First-principles data

Y on Ba's site in 2H-BaNiO3 (P63/mmc) was studied in r²SCAN with HSE06 band edges (remark: further charges may be stable), where its E_ZPL (hole capture, initial charge 0) equals 2.26 eV, its relaxation energy for hole capture in charge state 0 equals 0.88 eV, its average vibrational quantum for hole capture by a center of charge 0 equals 48 meV, its lower limit of the Huang-Rhys parameter for hole capture at q = 0 equals 18.1, its classical nonradiative hole-trapping barrier (defect charge 0 before capture) equals 0.55 eV and its luminescence band maximum for radiative capture of a hole by the defect with charge 0 equals 1.38 eV. Within r²SCAN with HSE06 band edges, the Hf vacancy (V_{Hf}) in monoclinic hafnium dioxide (P21/c) (remark: further charges may be stable) is found to have an E_ZPL (electron capture, initial charge -3) of 3.59 eV, a Franck–Condon relaxation energy on electron trapping by the -3 charge state of 1.34 eV, an average phonon energy for electron capture in charge state -3 of 55 meV, a lower limit on the Huang–Rhys factor for electron capture by a center of charge -3 of 24.2, a configuration-coordinate crossing-point barrier for electron capture by the -3 charge state of 0.96 eV and a peak photon energy emitted if electron capture by the -3 charge state is radiative of 2.26 eV. A substitutional Mg impurity at the Ga site (Mg_{Ga}) in K2LiGaF6 (Fm-3m) was studied in r²SCAN with HSE06 band edges (remark: further charges may be stable), where its E_ZPL (electron capture, initial charge 0) equals 6.07 eV, its Franck–Condon relaxation energy on electron trapping by the 0 charge state equals 2.78 eV, its average phonon energy for electron capture in charge state 0 equals 52 meV, its lower limit on the Huang–Rhys factor for electron capture by a center of charge 0 equals 53.7, its configuration-coordinate crossing-point barrier for electron capture by the 0 charge state equals 0.97 eV and its peak photon energy emitted if electron capture by the 0 charge state is radiative equals 3.29 eV. Within HSE06, a substitutional Ta impurity at the Ti site (Ta_{Ti}) in rhombohedral barium titanium oxide (remark: further charges may be stable) is found to have an E_ZPL (hole capture, initial charge 0) of 3.37 eV, a relaxation energy for hole capture in charge state 0 of 0.84 eV, an average vibrational quantum for hole capture by a center of charge 0 of 78 meV, a lower limit of the Huang-Rhys parameter for hole capture at q = 0 of 10.7, a classical nonradiative hole-trapping barrier (defect charge 0 before capture) of 1.92 eV and a luminescence band maximum for radiative capture of a hole by the defect with charge 0 of 2.54 eV. Within r²SCAN with HSE06 band edges, a substitutional K impurity at the Ba site (K_{Ba}) in Ba2SrWO6 (C2/m) is found to have an E_ZPL (electron capture, initial charge 0) of 3.21 eV, a Franck–Condon relaxation energy on electron trapping by the 0 charge state of 1.50 eV, an average phonon energy for electron capture in charge state 0 of 50 meV, a lower limit on the Huang–Rhys factor for electron capture by a center of charge 0 of 30.3, a configuration-coordinate crossing-point barrier for electron capture by the 0 charge state of 0.48 eV and a peak photon energy emitted if electron capture by the 0 charge state is radiative of 1.71 eV. A substitutional Ge impurity at the As site (Ge_{As}) in K3Ag3As2 (R-3m) was studied in r²SCAN+rVV10 with HSE06 band edges, where its E_ZPL (electron capture, initial charge 0) equals 0.86 eV, its Franck–Condon relaxation energy on electron trapping by the 0 charge state equals 0.20 eV, its average phonon energy for electron capture in charge state 0 equals 15 meV, its lower limit on the Huang–Rhys factor for electron capture by a center of charge 0 equals 12.8, its configuration-coordinate crossing-point barrier for electron capture by the 0 charge state equals 0.56 eV and its peak photon energy emitted if electron capture by the 0 charge state is radiative equals 0.66 eV. A substitutional Sn impurity at the As site (Sn_{As}) in Ca3Ge2As4 (P21/c) (site 4e at 0.49 0.2 0.77) was studied in r²SCAN with HSE06 band edges, where its E_ZPL (electron capture, initial charge 0) equals 0.73 eV, its Franck–Condon relaxation energy on electron trapping by the 0 charge state equals 0.19 eV, its average phonon energy for electron capture in charge state 0 equals 24 meV, its lower limit on the Huang–Rhys factor for electron capture by a center of charge 0 equals 8.1, its configuration-coordinate crossing-point barrier for electron capture by the 0 charge state equals 0.37 eV and its peak photon energy emitted if electron capture by the 0 charge state is radiative equals 0.54 eV. Within r²SCAN+rVV10 with HSE06 band edges, a substitutional Cl impurity at the O site (Cl_{O}) in V2O5 (vanadia) (Cmcm) (site 8f at 0 0.04 0.12) is found to have an E_ZPL (hole capture, initial charge 0) of 2.70 eV, a relaxation energy for hole capture in charge state 0 of 0.39 eV, an average vibrational quantum for hole capture by a center of charge 0 of 83 meV, a lower limit of the Huang-Rhys parameter for hole capture at q = 0 of 4.7, a classical nonradiative hole-trapping barrier (defect charge 0 before capture) of 3.39 eV and a luminescence band maximum for radiative capture of a hole by the defect with charge 0 of 2.31 eV. Within r²SCAN+rVV10 with HSE06 band edges, Se vacancy in CdIn4P4Se (R3m) is found to have an E_ZPL (electron capture, initial charge +2) of 0.75 eV, a Franck–Condon relaxation energy on electron trapping by the +2 charge state of 0.72 eV, an average phonon energy for electron capture in charge state +2 of 12 meV, a lower limit on the Huang–Rhys factor for electron capture by a center of charge +2 of 58.6 and a configuration-coordinate crossing-point barrier for electron capture by the +2 charge state of 0.00 eV. Within r²SCAN with HSE06 band edges, H at an interstitial site (H_{i}) in Li4SeO5 (C2/c) is found to have an E_ZPL (hole capture, initial charge 0) of 3.16 eV, a relaxation energy for hole capture in charge state 0 of 1.70 eV, an average vibrational quantum for hole capture by a center of charge 0 of 70 meV, a lower limit of the Huang-Rhys parameter for hole capture at q = 0 of 24.1, a classical nonradiative hole-trapping barrier (defect charge 0 before capture) of 0.32 eV and a luminescence band maximum for radiative capture of a hole by the defect with charge 0 of 1.47 eV. Within r²SCAN with HSE06 band edges, O vacancy in M-YTaO4 (C2/c) (site 8f at 0.24 0.47 0.21) is found to have an E_ZPL (hole capture, initial charge +1) of 3.44 eV, a relaxation energy for hole capture in charge state +1 of 1.36 eV, an average vibrational quantum for hole capture by a center of charge +1 of 45 meV, a lower limit of the Huang-Rhys parameter for hole capture at q = +1 of 30.0, a classical nonradiative hole-trapping barrier (defect charge +1 before capture) of 0.80 eV and a luminescence band maximum for radiative capture of a hole by the defect with charge +1 of 2.09 eV. A substitutional Al impurity at the Ti site (Al_{Ti}) in Mg4TiN4 (P-1) was studied in r²SCAN with HSE06 band edges (remark: further charges may be stable), where its E_ZPL (electron capture, initial charge 0) equals 1.85 eV, its Franck–Condon relaxation energy on electron trapping by the 0 charge state equals 0.60 eV, its average phonon energy for electron capture in charge state 0 equals 65 meV, its lower limit on the Huang–Rhys factor for electron capture by a center of charge 0 equals 9.2, its configuration-coordinate crossing-point barrier for electron capture by the 0 charge state equals 0.65 eV and its peak photon energy emitted if electron capture by the 0 charge state is radiative equals 1.25 eV.